Computed values

ilmenite-type MnSnO3 | GW (G₀W₀@r2SCAN) | computed E_g 2.52 eV
neodymium nickel antimonide NdNiSb2 (P4/nmm) | r2SCAN meta-GGA | v_F (rms) 4.69 10⁵ m/s | plasma frequency anisotropy ω_p,max/ω_p,min 1.94
bismuth aluminum ruthenium oxide BiAlRuO6 (P4_2nm) | r2SCAN meta-GGA | phonon cutoff frequency 752 cm-1 | phonon band center 391 cm-1 | Debye temperature Θ_D based on the mean phonon frequency ⟨ω⟩ 750 K | largest phonon band gap 29 cm-1 | vibrational energy at 0 K 72.7 meV per atom | constant-volume specific heat capacity at 298 K 0.380 J/(g K)
C6H2Br4 (P2_1/c) | DFT-LDA | volume 16.5 Å^3/atom
CaMg2As2O8 (R-3) | revM06 | computed minimum direct band gap 7.670 eV
magnesium scandium aluminum oxide MgScAlO4 (Imma) | r2SCAN meta-GGA | density of states effective mass for electrons 1.1 mₑ | effective density of states in the conduction band at 300 K 2.9e+19 cm^-3 | gap to the next-higher conduction band 0.67 eV | hole mass 2.0 mₑ | hole DOS mass m_dh 3.5 mₑ | effective valence band density of states (300 K) 1.6e+20 cm^-3
Mg(NO3)2·2H2O (P21/c), electrons | HSE06+SOC | S (300 K, doping 1e+18 cm⁻³) -683 uV/K | S (300 K, doping 1e+19 cm⁻³) -485 uV/K | S (300 K, doping 1e+20 cm⁻³) -290 uV/K | S (300 K, doping 1e+21 cm⁻³) -116 uV/K
Cu2AgAsSeS3 (Cm) | DFT (PBEsol) | mass per unit volume 5.072 g/cc | average nearest-neighbor distance 2.304 Å | lattice constant a 7.818 Å | length of lattice vector b 7.813 Å | c 6.472 Å | β angle of the conventional unit cell 126.5 degrees